Simulation summary

Within DFT (r2SCAN), Gd2W3O12 (space group Pbcn) is found to have a mean on site force constant (Gd) of 212 N/m, a mean on site force constant (W) of 1095 N/m and a mean on site force constant (O) of 276 N/m.
InZnF$_3$ (space group Pm-3m) was studied in DFT (r2SCAN), where its mean on site force constant (Zn) equals 139 N/m, its mean on site force constant (In) equals 33 N/m and its mean on site force constant (F) equals 63 N/m.
Within r²SCAN+U, Sr$_2$NiB$_2$O$_6$ (space group C2/m) is found to have a mean on site force constant (Sr) of 124 N/m, a mean on site force constant (Ni) of 178 N/m, a mean on site force constant (B) of 608 N/m and a mean on site force constant (O) of 299 N/m.
Ni$_5$Mn$_3$ (space group Cmmm) was studied in DFT (r2SCAN), where its mean on site force constant (Mn) equals 160 N/m and its mean on site force constant (Ni) equals 150 N/m.
Within r²SCAN+rVV10, MgAg$_2$P$_2$S$_6$ (space group C2/c) is found to have a mean on site force constant (Ag) of 62 N/m, a mean on site force constant (Mg) of 79 N/m, a mean on site force constant (P) of 363 N/m and a mean on site force constant (S) of 158 N/m.
SrBr$_2$·H$_2$O (space group Pnma) was studied in DFT (r2SCAN), where its mean on site force constant (Sr) equals 67 N/m, its mean on site force constant (O) equals 582 N/m, its mean on site force constant (H) equals 280 N/m and its mean on site force constant (Br) equals 43 N/m.
pyrite-type SnO$_2$ was studied in DFT (r2SCAN), where its mean on site force constant (Sn) equals 371 N/m and its mean on site force constant (O) equals 235 N/m.
La2ZrO5 (space group Pnma) was studied in DFT (r2SCAN), where its mean on site force constant (La) equals 189 N/m, its mean on site force constant (Zr) equals 351 N/m and its mean on site force constant (O) equals 150 N/m.
NiSr$_2$TeO$_6$ (space group P2$_1$/c) was studied in r²SCAN+U, where its mean on site force constant (Sr) equals 114 N/m, its mean on site force constant (Ni) equals 168 N/m, its mean on site force constant (Te) equals 762 N/m and its mean on site force constant (O) equals 197 N/m.
Ni(VO)2(PO4)2 (space group P21/c) was studied in r²SCAN+U, where its mean on site force constant (Ni) equals 205 N/m, its mean on site force constant (V) equals 492 N/m, its mean on site force constant (P) equals 977 N/m and its mean on site force constant (O) equals 338 N/m.
WYN$_3$ (space group Ama2) was studied in DFT (r2SCAN), where its mean on site force constant (Y) equals 157 N/m, its mean on site force constant (W) equals 693 N/m and its mean on site force constant (N) equals 278 N/m.
Within r²SCAN+rVV10, C$_6$H$_{10}$CdCl$_4$N$_2$ (space group P2$_1$/c) is found to have a mean on site force constant (N) of 935 N/m, a mean on site force constant (H) of 235 N/m, a mean on site force constant (Cd) of 96 N/m, a mean on site force constant (C) of 799 N/m and a mean on site force constant (Cl) of 54 N/m.